First-principles data

[DFT-HSE06] amorphous HfO2, Sr on Hf's site, mean over sites (remark: this method missed its lab check; a learned potential made the glass): vertical level above valence band (charge -1 to -2) = 3.14 eV, vertical level below conduction band (charge -1 to -2) = 2.48 eV
[DFT-HSE06] a-Al0.4286O0.4286N0.1429, substitutional lanthanum impurity at the aluminum site, site average (remark: this method missed its lab check in oxides; a learned potential made the glass; only 3 of 6 sites gave a value): vertical level above valence band (charge +1 to 0) = 2.25 eV, vertical level below conduction band (charge +1 to 0) = 2.35 eV
[DFT-HSE06] a-O0.6In0.4, substitutional selenium impurity at the indium site, site average (remark: this method missed its lab check; a learned potential made the glass): vertical level above valence band (charge +2 to +1) = 1.65 eV, vertical level below conduction band (charge +2 to +1) = 0.45 eV, vertical level above valence band (charge 0 to +1) = 0.53 eV, vertical level below conduction band (charge 0 to +1) = 1.58 eV
[DFT-HSE06] a-Si0.4N0.4O0.2, substitutional tungsten impurity at the silicon site, site average (remark: this method missed its lab check in oxides; a learned potential made the glass): vertical level above valence band (charge 0 to -1) = 4.37 eV, vertical level below conduction band (charge 0 to -1) = 0.31 eV, vertical level above valence band (charge -1 to 0) = 1.56 eV, vertical level below conduction band (charge -1 to 0) = 3.12 eV
[DFT-HSE06] a-Al0.5N0.5, interstitial copper atom, site average (remark: this method missed its lab check in oxides; a learned potential made the glass): vertical level above valence band (charge +2 to +1) = 1.36 eV, vertical level below conduction band (charge +2 to +1) = 2.18 eV, vertical level above valence band (charge 0 to +1) = 1.66 eV, vertical level below conduction band (charge 0 to +1) = 1.91 eV, vertical level above valence band (charge -1 to 0) = 1.51 eV, vertical level below conduction band (charge -1 to 0) = 2.02 eV
[DFT-HSE06] a-O0.6La0.4, substitutional nickel impurity at the lanthanum site, site average (remark: this method missed its lab check; a learned potential made the glass): vertical level above valence band (charge +1 to 0) = 2.64 eV, vertical level below conduction band (charge +1 to 0) = 2.11 eV, vertical level above valence band (charge 0 to -1) = 2.86 eV, vertical level below conduction band (charge 0 to -1) = 1.88 eV, vertical level above valence band (charge -1 to 0) = 0.28 eV, vertical level below conduction band (charge -1 to 0) = 4.49 eV
[DFT-HSE06] a-O0.7143Ta0.2857, substitutional arsenic impurity at the tantalum site, site average (remark: this method missed its lab check; a learned potential made the glass): vertical level above valence band (charge +1 to 0) = 2.95 eV, vertical level below conduction band (charge +1 to 0) = 1.94 eV, vertical level above valence band (charge -1 to 0) = 1.26 eV, vertical level below conduction band (charge -1 to 0) = 3.63 eV, vertical level above valence band (charge -1 to -2) = 3.89 eV, vertical level below conduction band (charge -1 to -2) = 1.00 eV
[DFT-HSE06] a-O0.6Ga0.4, substitutional cadmium impurity at the gallium site, site average (remark: this method missed its lab check; a learned potential made the glass): vertical level above valence band (charge 0 to -1) = 2.82 eV, vertical level below conduction band (charge 0 to -1) = 0.93 eV, vertical level above valence band (charge -1 to 0) = 0.24 eV, vertical level below conduction band (charge -1 to 0) = 3.52 eV
[DFT-HSE06] amorphous Zr2Al2O7, Rh on Al's site, mean over sites (remark: this method missed its lab check; a learned potential made the glass): vertical level above valence band (charge -1 to 0) = 1.21 eV, vertical level below conduction band (charge -1 to 0) = 4.07 eV, vertical level above valence band (charge -1 to -2) = 4.73 eV, vertical level below conduction band (charge -1 to -2) = 0.54 eV, vertical level above valence band (charge -2 to -1) = 2.57 eV, vertical level below conduction band (charge -2 to -1) = 2.70 eV
[DFT-HSE06] a-O0.625Al0.25Si0.125, substitutional yttrium impurity at the aluminum site, site average (remark: this method missed its lab check; a learned potential made the glass; HSE06 spreads holes too much in silica): vertical level above valence band (charge +1 to 0) = 2.66 eV, vertical level below conduction band (charge +1 to 0) = 3.07 eV
[DFT-HSE06] a-O0.4545Si0.3636N0.1818, substitutional bismuth impurity at the silicon site, site average (remark: this method missed its lab check in oxides; a learned potential made the glass; HSE06 spreads holes too much in silica; only 3 of 6 sites gave a value): vertical level above valence band (charge -1 to -2) = 5.97 eV, vertical level below conduction band (charge -1 to -2) = -0.53 eV
[DFT-HSE06] a-O0.5714In0.1429Ga0.1429Zn0.1429, substitutional rhenium impurity at the indium site, site average (remark: this method missed its lab check; a learned potential made the glass; often inside a band): vertical level above valence band (charge +3 to +2) = 2.75 eV, vertical level below conduction band (charge +3 to +2) = -0.02 eV
[DFT-HSE06] a-O0.6667Ge0.3333, substitutional ruthenium impurity at the germanium site, site average (remark: this method missed its lab check; a learned potential made the glass): vertical level above valence band (charge -1 to 0) = 2.99 eV, vertical level below conduction band (charge -1 to 0) = 2.23 eV, vertical level above valence band (charge -2 to -1) = 4.23 eV, vertical level below conduction band (charge -2 to -1) = 0.99 eV
[DFT-HSE06] a-O0.6Y0.4, interstitial boron atom, site average (remark: this method missed its lab check; a learned potential made the glass): vertical level above valence band (charge +1 to +2) = 1.28 eV, vertical level below conduction band (charge +1 to +2) = 3.92 eV
[DFT-HSE06] a-O0.6667Si0.3333, substitutional silver impurity at the silicon site, site average (remark: this method missed its lab check; a learned potential made the glass; HSE06 spreads holes too much in silica): vertical level above valence band (charge -2 to -1) = 3.39 eV, vertical level below conduction band (charge -2 to -1) = 4.10 eV
[DFT-HSE06] a-O0.6Al0.4, substitutional zinc impurity at the aluminum site, site average (remark: this method missed its lab check; a learned potential made the glass): vertical level above valence band (charge 0 to -1) = 2.51 eV, vertical level below conduction band (charge 0 to -1) = 3.00 eV
[DFT-HSE06] a-N-Si (42.9 at.% Si, balance N), electrons trapped by the film itself, site average (remark: this method missed its lab check in oxides; a learned potential made the glass): vertical level above valence band (charge -1 to 0) = 1.39 eV, vertical level below conduction band (charge -1 to 0) = 2.82 eV, vertical level above valence band (charge -2 to -1) = 1.43 eV, vertical level below conduction band (charge -2 to -1) = 2.78 eV
[DFT-HSE06] amorphous HfSiO4, Sr on Hf's site, mean over sites (remark: this method missed its lab check; a learned potential made the glass; only 2 of 6 sites gave a value): vertical level above valence band (charge -2 to -1) = 0.61 eV, vertical level below conduction band (charge -2 to -1) = 5.36 eV
[DFT-HSE06] a-O0.7143Nb0.2857, substitutional ruthenium impurity at the niobium site, site average (remark: this method missed its lab check; a learned potential made the glass; only 3 of 6 sites gave a value): vertical level above valence band (charge -2 to -3) = 4.39 eV, vertical level below conduction band (charge -2 to -3) = -0.06 eV
[DFT-HSE06] a-O0.6364La0.1818Si0.1818, substitutional rhenium impurity at the silicon site, site average (remark: this method missed its lab check; a learned potential made the glass): vertical level above valence band (charge +3 to +2) = 2.81 eV, vertical level below conduction band (charge +3 to +2) = 3.02 eV, vertical level above valence band (charge +2 to +3) = 0.27 eV, vertical level below conduction band (charge +2 to +3) = 5.56 eV, vertical level above valence band (charge +2 to +1) = 3.89 eV, vertical level below conduction band (charge +2 to +1) = 1.94 eV
[DFT-HSE06] a-O0.6La0.2Al0.2, substitutional zirconium impurity at the aluminum site, site average (remark: this method missed its lab check; a learned potential made the glass; only 1 of 6 sites gave a value): vertical level above valence band (charge 0 to -1) = 5.85 eV, vertical level below conduction band (charge 0 to -1) = -0.48 eV
[DFT-HSE06] a-O0.6Zn0.2Sn0.2, oxygen self-interstitial, site average (remark: this method missed its lab check; a learned potential made the glass; only 3 of 6 sites gave a value; often inside a band): vertical level above valence band (charge 0 to +1) = -0.25 eV, vertical level below conduction band (charge 0 to +1) = 2.69 eV
[DFT-HSE06] a-O0.625Al0.25Hf0.125, substitutional antimony impurity at the hafnium site, site average (remark: this method missed its lab check; a learned potential made the glass): vertical level above valence band (charge -1 to 0) = 1.08 eV, vertical level below conduction band (charge -1 to 0) = 4.65 eV
[DFT-HSE06] a-O0.6Sr0.2Ti0.2, substitutional carbon impurity at the oxygen site, site average (remark: this method missed its lab check; a learned potential made the glass; only 1 of 6 sites gave a value): vertical level above valence band (charge 0 to -1) = 5.25 eV, vertical level below conduction band (charge 0 to -1) = -0.28 eV